Simulation summary

r²SCAN+rVV10 gives Cs2Sc2UTe6 [#12] a total spin moment of 0.00 μB/formula unit.
DFT-r2SCAN gives UFe2SiC [#63] a total spin moment of 0.00 μB/formula unit.
DFT-r2SCAN predicts that KIr2Sb2 [I4/mmm] has a total spin moment of 0.00 μB/formula unit.
DFT-PBE gives Cu3Co3Ni4 [#99] (remark: another spin order may be lower) a total spin moment of 6.63 μB/formula unit.
r²SCAN-L predicts that Ca6Pd5 [#12] has a total spin moment of 0.00 μB/formula unit.
DFT-r2SCAN predicts that LaOS [#64] has a total spin moment of 0.00 μB/formula unit.
r²SCAN+U predicts that Ta2V4O9 [P321] has a total spin moment of 0.00 μB/formula unit.
DFT-r2SCAN predicts that BaMgRhGa2 [#123] has a total spin moment of 0.5 μB/formula unit.
DFT-r2SCAN predicts that TiSnO4 [#109] has a total spin moment of 0.00 μB/formula unit.
DFT-r2SCAN predicts that Sr2ScO3 [Immm] has a total spin moment of 0.00 μB/formula unit.
DFT-HSE06 predicts that MgAl3TiN5 [P3m1] has a total spin moment of 0.00 μB/formula unit.
DFT-r2SCAN predicts that AuScO2 [R-3m] has a total spin moment of 0.00 μB/formula unit.